Computed values

cubic CaRuO3 by rSCAN (remark: another spin order may be lower) => magnetic moment 2.07 μB per formula unit
BaLuGaO4 (Pnma, #62) by r2SCAN+rVV10 => magnetic moment per formula unit 0.00 μB